PBEsol predicts that CoNi₂Pt (space group P2/m) has a length of lattice vector a of 4.373 angstrom, a cell parameter along the b axis of 2.594 angstrom, a length of lattice vector c of 4.387 angstrom, a density of 13.11 g/cm³, a mean nearest-neighbour distance of 2.542 angstrom and an interaxial angle β in the conventional cell of 109.0 deg.